| Formula | Symmetry | System | Theory | Remark | Result | lab value |
|---|---|---|---|---|---|---|
| Na2CsNbO4 | #121 | under biaxial strain of -3% in the (001) plane | BLYP+D3(BJ) | - | lowest optical phonon at the zone centre (negative if imaginary) 90.31 cm⁻¹; mean electronic relative permittivity 2.997; long-wavelength refractive index (mean over directions) 1.731; birefringence (extraordinary less ordinary index) 0.008 | - |
| Ag2Au | #139 | - | HSE06 | - | lowest optical phonon at the zone centre (negative if imaginary) 75.14 cm⁻¹ | - |
| LaLiBi2 | #129 | lattice fixed to that of LaPdBi2 | PET-OMat-S (machine-learned potential) | - | lowest optical phonon at the zone centre (negative if imaginary) 46.16 cm⁻¹ | - |
| Mg2Cd3SeTe4 | R3m | +0.8% biaxial strain in the (10-10) plane | HSE06 | - | lowest optical phonon at the zone centre (negative if imaginary) 23.15 cm⁻¹ | - |
| RuPt2 | #139 | - | PBEsol | - | lowest optical phonon at the zone centre (negative if imaginary) 141.6 cm⁻¹ | - |
| Na3HF2 | #164 | - | r2SCAN | - | lowest optical phonon at the zone centre (negative if imaginary) 122.5 cm⁻¹ | - |
| SnSi7 | #146 | - | r2SCAN | metallic, and in good metals electrons carry most of the heat; the lattice part leaves out scattering by electrons, so may be too high | lowest optical phonon at the zone centre (negative if imaginary) 109.8 cm⁻¹; mean lattice thermal conductivity at 300 K 14.72 W/(m K); lattice thermal conductivity across the c axis at 300 K 13.51 W/(m K); lattice thermal conductivity along the c axis at 300 K 17.14 W/(m K); mean lattice thermal conductivity at 300 K with a single isotope of each element 15.41 W/(m K) | - |
| SC16 GaAs | Pa-3 | - | Tersoff (force field) | - | lowest optical phonon at the zone centre (negative if imaginary) 74.43 cm⁻¹ | - |
| Os2O5 | C2/m | - | HSE06 | - | lowest optical phonon at the zone centre (negative if imaginary) 146.8 cm⁻¹ | - |
| BeAg2GeTe3Se | #1 | - | r2SCAN | - | lowest optical phonon at the zone centre (negative if imaginary) 28.92 cm⁻¹ | - |
| ScWN3 | #161 | - | SevenNet-0 (machine-learned potential) | - | lowest optical phonon at the zone centre (negative if imaginary) 104.5 cm⁻¹ | - |
| NiCrF6 | #148 | lattice fixed to that of NiMoF6 | MACE-MPA-0 (machine-learned potential) | - | lowest optical phonon at the zone centre (negative if imaginary) 77.37 cm⁻¹ | - |
| HfPtS3Te | #156 | - | HSE06+D3(BJ) | - | lowest optical phonon at the zone centre (negative if imaginary) 31.07 cm⁻¹ | - |
| LiNa2CuO2 | #139 | - | PBEsol | - | lowest optical phonon at the zone centre (negative if imaginary) 162.7 cm⁻¹; mean electronic relative permittivity 3.934; mean lattice thermal conductivity at 300 K 7.395 W/(m K); lattice thermal conductivity across the c axis at 300 K 4.341 W/(m K); lattice thermal conductivity along the c axis at 300 K 13.50 W/(m K); mean lattice thermal conductivity at 300 K with a single isotope of each element 7.474 W/(m K) | - |
| B20 CoSi | #198 | uniaxial strain ∥ [111]: +1.5% | vdW-DF2 | - | lowest optical phonon at the zone centre (negative if imaginary) 139.3 cm⁻¹ | - |
| Hf2GeN | #194 | under biaxial strain of +1.2% in the (0001) plane | PBEsol | - | lowest optical phonon at the zone centre (negative if imaginary) 64.77 cm⁻¹ | - |
| BaRuAs | #129 | under biaxial strain of -2% in the (001) plane | r2SCAN | - | lowest optical phonon at the zone centre (negative if imaginary) 61.64 cm⁻¹ | - |
| Al4As3Sb | #25 | - | PET-OMAD-S+D3(BJ) (machine-learned potential) | - | lowest optical phonon at the zone centre (negative if imaginary) 62.47 cm⁻¹; mean lattice thermal conductivity at 300 K 33.30 W/(m K); mean lattice thermal conductivity at 300 K with a single isotope of each element 33.64 W/(m K) | - |
| Ti2Sn | #139 | - | MACE-MPA-0 (machine-learned potential) | - | lowest optical phonon at the zone centre (negative if imaginary) 170.7 cm⁻¹ | - |
| Cs3RbTe2 | #115 | - | PBEsol | - | lowest optical phonon at the zone centre (negative if imaginary) 38.02 cm⁻¹; mean electronic relative permittivity 3.625; long-wavelength refractive index (mean over directions) 1.904; birefringence (extraordinary less ordinary index) 0.001 | - |
| SrSiO3 | Pm-3m | - | AM05 | - | lowest optical phonon at the zone centre (negative if imaginary) 242.8 cm⁻¹; mean electronic relative permittivity 3.962; long-wavelength refractive index (mean over directions) 1.990; birefringence (extraordinary less ordinary index) 0.000 | SrSiO3 (monoclinic): refractive index = 1.599 (at 589 nm, smaller of two listed indices) |
| MgMn2P2 | #164 | - | HSE06 | doubtful | lowest optical phonon at the zone centre (negative if imaginary) 124.3 cm⁻¹ | - |
| InHSe | #2 | - | r²SCAN+D3(BJ) | doubtful | lowest optical phonon at the zone centre (negative if imaginary) 39.41 cm⁻¹ | - |
| orthorhombic Ga2Se3 | Imm2 | - | PET-OMAD-S (machine-learned potential) | - | lowest optical phonon at the zone centre (negative if imaginary) -39.19 cm⁻¹ | - |
| Cs2SrCdBr6 | #225 | - | PBEsol | - | lowest optical phonon at the zone centre (negative if imaginary) -27.60 cm⁻¹; mean electronic relative permittivity 3.336; long-wavelength refractive index (mean over directions) 1.826; birefringence (extraordinary less ordinary index) 0.000 | - |
| Mg6GeO8 | #225 | - | rigid-ion Morse (force field) | - | lowest optical phonon at the zone centre (negative if imaginary) 166.5 cm⁻¹ | - |
| MgB2GeO6 | R-3 | +4.5% biaxial strain in the (11-20) plane | PBEsol | - | lowest optical phonon at the zone centre (negative if imaginary) 192.6 cm⁻¹; mean electronic relative permittivity 3.418; long-wavelength refractive index (mean over directions) 1.849 | - |
| ScNiPdIn | F-43m | - | HSE06 | - | lowest optical phonon at the zone centre (negative if imaginary) 95.71 cm⁻¹ | - |
| Nb4CO2N | #123 | - | MACE-MPA-0 (machine-learned potential) | doubtful: it relaxed to a cell whose proportions differ from the given one's by over 8% | lowest optical phonon at the zone centre (negative if imaginary) -147.5 cm⁻¹ | - |
| MgB2C2 | #58 | pressurized to 10 GPa | PBEsol | - | lowest optical phonon at the zone centre (negative if imaginary) 163.0 cm⁻¹; mean lattice thermal conductivity at 300 K 59.03 W/(m K); mean lattice thermal conductivity at 300 K with a single isotope of each element 66.68 W/(m K) | - |
| hexagonal WSi2 | P6222 | +2% biaxial strain in the (10-10) plane, other dimensions held | PET-MAD-S 1.6+D3(BJ) (machine-learned potential) | - | lowest optical phonon at the zone centre (negative if imaginary) 144.1 cm⁻¹ | - |
| Ni2Cu4Al | R3m | - | PBEsol | - | lowest optical phonon at the zone centre (negative if imaginary) 59.06 cm⁻¹ | - |